Calculated properties

## Ca2RuZn3 (space group R-3m), Li_Ca, substitution level 1/8
SevenNet-0 (machine-learned potential) results
substitution energy E_sub: 0.11 eV

## Th(AsO4)F (space group C2/m)
r²SCAN results
electron occupation of the 4p subshell per arsenic atom: 1.1
barycentre of the filled part of the As 4p band referenced to the valence band edge Ev: -4.33 eV
electron occupation of the 2p subshell per oxygen atom: 4.8
barycentre of the filled part of the O 2p band referenced to the valence band edge Ev: -1.96 eV
electron occupation of the 2p subshell per fluorine atom: 5.5
barycentre of the filled part of the F 2p band referenced to the valence band edge Ev: -2.69 eV

## Tl3MoBr7 (space group Cm)
r²SCAN+U+rVV10 results
electron occupation of the 6s subshell per thallium atom: 1.9
barycentre of the filled part of the Tl 6s band referenced to the valence band edge Ev: -4.39 eV
electron occupation of the 6p subshell per thallium atom: 0.9
electron occupation of the 4d subshell per molybdenum atom: 4.6
barycentre of the filled part of the Mo 4d band referenced to the valence band edge Ev: -3.26 eV
electron occupation of the 4p subshell per bromine atom: 5.3

## CaGa2As2 (space group R-3m)
r²SCAN with spin–orbit coupling results
remark: The undoped crystal's own electrons and holes change the coefficient by 10 μV/K or more up to 10¹⁹ per cm³ at 600 K and up to 10¹⁹ at 900 K, and the second set's often at heavier doping and lower temperature too. Those values hang on the gap, and on giving electrons and holes the same relaxation time. r2SCAN usually makes a gap too narrow. HSE06 gives these bands a gap of 0.38 eV
undoped a-axis Seebeck coefficient at 600 K: -140 μV K⁻¹
undoped a-axis Seebeck coefficient at 900 K: -149 μV K⁻¹
intrinsic c-axis thermopower at 600 K: 126 μV K⁻¹
intrinsic c-axis thermopower at 900 K: 106 μV K⁻¹

## Ba2TiSe4 (space group P2_1/m)
HSE06 results
theoretical Eg^dir: 2.73 eV
theoretical fundamental gap including spin–orbit effects: 2.68 eV

## CuPt-ordered Ga2AsP (space group R3m), C on P's site, in the growth that favours it most
r²SCAN with HSE06 band edges results
defect formation energy E^f for a mid-gap Fermi level: 1.15 eV

## FeSi3O8 (space group P2)
r²SCANh results
band gap calculated with the r2SCANh hybrid functional: 1.37 eV
Eg,dir − Eg (r2SCANh): 0.01 eV

## alpha-FeSO4 (space group Cmcm), (110) surface, ending in half a plane of Fe over O
r²SCAN+U results
outward displacement of the outermost Fe atoms relative to the slab centre: -1.00 Å